PBEsol predicts that tetragonal Ti2VZr (P4/mmm, tetragonal) has a volume of the conventional unit cell (4 atoms) of 68.00 Å³ and a volume per atom of 17.00 Å³.